First-principles data

When zirconium pentatelluride (Cm) is calculated with r²SCAN with spin–orbit coupling (remark: The undoped crystal's own electrons and holes change the coefficient by 10 μV/K or more up to 10¹⁸ per cm³ at 300 K, up to 10¹⁹ at 600 K and up to 10²⁰ at 900 K, and the second set's often at heavier doping and lower temperature too. Those values hang on the gap, and on giving electrons and holes the same relaxation time. r2SCAN usually makes a gap too narrow. HSE06 gives these bands a gap of 0.29 eV), the Seebeck coefficient at zero doping and T = 300 K is 43 μV/K, the Seebeck coefficient at zero doping and T = 600 K is 16 μV/K and the Seebeck coefficient at zero doping and T = 900 K is 8 μV/K.

We ran r²SCAN+U on V6O11F (P1) and found that its E above hull is 7 meV/atom and its theoretical density is 4.59 g/cm^3.

We ran r2SCAN meta-GGA on CaZnIn4 (Cmcm) and found that its DOS(EF) is 0.36 per eV per atom.

When the (010) surface of Cd3ZnS3Se (Cm) (4.1 Å film) is calculated with optB88-vdW (remark: doubtful: it includes the strain energy of another functional's geometry), the surface energy γ is 0.42 J/m².